r²SCAN+rVV10 predicts that AgNa2Sb (space group Cmcm) has an electron effective mass for density of states calculations of 0.55 mₑ, a density of states effective mass of holes m_dh of 0.57 mₑ, a smallest vertical gap to the next band up among states near the conduction band edge of 0.01 eV, a lightest principal electron mass of 0.24 mₑ, a maximum directional electron effective mass of 0.76 mₑ and an energy separation between the CBM and the opposite-spin conduction band edge of 0.00 eV.
a calculation of effective masses (r²SCAN on HSE06's structure, without spin-orbit coupling) gives Aurivillius-phase barium bismuth tantalate (space group I4/mmm) an electron effective mass for density of states calculations of 0.75 mₑ, a density of states effective mass of holes m_dh of 4.48 mₑ, a ⟨m_h*⟩ of 2.73 mₑ, a smallest vertical gap to the next band up among states near the conduction band edge of 0.05 eV, a lightest principal electron mass of 0.40 mₑ and a maximum directional electron effective mass of 4.34 mₑ.